Simulation summary

| Formula | Symmetry | Method | Remark | Result |
|---|---|---|---|---|
| KLiCdO2 | C2/m, no. 12 | HSE06 hybrid DFT | - | cell volume (Z = 4) 307.5 Å³ |
| C15 Laves phase CeIr2 | - | HSE06 hybrid DFT | - | cell volume (Z = 8) 444.5 Å³ |
| SrPoO3·H2O | P21/c | r2SCAN+rVV10 | - | cell volume (Z = 4) 430.1 Å³ |
| Li2Ag7Ga3 | I4/mmm, no. 139 | r2SCAN meta-GGA | - | cell volume 385.4 Å³; number of atoms in the cell 24; volume per atom 16.06 Å³ |
| BiNbO4 | C2/c, no. 15 | GGA-PBEsol | - | cell volume 311.8 Å³; number of atoms in the cell 24; volume per atom 12.99 Å³ |
| YInSe2 | R3m, no. 160 | MACE-MPA-0 (machine-learned potential) | - | cell volume (hexagonal axes, 12 atoms) 357.0 Å³ |
| KCuS | Cmcm, no. 63 | r2SCAN+rVV10 | - | cell volume 317.4 Å³; number of formula units Z 4 |
| Sn4SSeTe2 | R3m, no. 160 | r2SCAN+rVV10+SOC | - | cell volume (hexagonal axes, 24 atoms) 687.8 Å³ |
| PtPd3 | Cmmm | GGA-PBEsol | - | cell volume 117.1 Å³; number of formula units Z 2 |
| Co12CuPd3 | P-6m2, no. 187 | PET-OMat-S (machine-learned potential) | - | cell volume 190.0 Å³; number of formula units Z 1 |
| LiAuO2 | C2/m, no. 12 | r2SCAN meta-GGA | - | cell volume 89.74 Å³; number of atoms in the cell 8 |
| Rb2Na2Li2SbP | Pm | GGA-PBEsol | - | cell volume 250.4 Å³; number of formula units Z 1; volume per atom 31.30 Å³ |
| AlFeNi2C | P4/mmm, no. 123 | r2SCAN meta-GGA | doubtful | cell volume (Z = 1) 52.97 Å³; volume per atom 10.59 Å³ |
| Mg2SnO3 | P-3m1 | MACE-MPA-0 (machine-learned potential) | - | cell volume (Z = 1) 69.96 Å³; volume per atom 11.66 Å³ |
| Y5SbP4 | R-3m, no. 166 | r2SCAN meta-GGA | - | cell volume (hexagonal axes) 724.5 Å³; number of formula units Z 3 |
| KRb3AuBr2Cl | Pm, no. 6 | GGA-PBEsol | - | cell volume 302.7 Å³; number of formula units Z 1; volume per atom 37.84 Å³ |
| Al2Zr2O7 | C2/m, no. 12 | PET-OMat-S+D3(BJ) (machine-learned potential) | - | cell volume 278.8 Å³; number of formula units Z 2; volume per atom 12.67 Å³ |
| rock-salt PbSe | - | vdW-DF-cx | - | cell volume 234.7 Å³; number of atoms in the cell 8; volume per atom 29.34 Å³ |
| Nb2O5 | I4/mmm, no. 139 | PET-OMat-S (machine-learned potential) | - | cell volume 275.8 Å³; number of formula units Z 2; volume per atom 19.70 Å³ |
| GdMnO3 | Pnma | PBE+U | - | cell volume (20 atoms) 241.2 Å³ |
| CeOs2RhB2 | Cmmm, no. 65 | r2SCAN meta-GGA | - | cell volume 160.6 Å³; number of atoms in the cell 12; volume per atom 13.38 Å³ |
| MgTiPtIr | F-43m | SOGGA11 | - | cell volume (16 atoms) 247.0 Å³; volume per atom 15.44 Å³ |
| EuCuOSe | P4/nmm, no. 129 | PET-OMat-S (machine-learned potential) | - | cell volume 144.8 Å³; number of atoms in the cell 8 |
| Sr6P3N | R-3, no. 148 | HSE06 hybrid DFT | - | cell volume (hexagonal axes) 1895 Å³; number of formula units Z 6; volume per atom 31.59 Å³ |